KBaBiO4 in I4mm by HSE06 => theoretical band gap 2.43 eV
NaGaGeO4 in I-4 by evGW0@PBEsol => theoretical band gap 6.33 eV
La2Ni4AlSi3 in P-4m2 by HSE06 => theoretical band gap 0.00 eV
Cd2Si2AsP3 in C2 by HSE06 => theoretical band gap 1.91 eV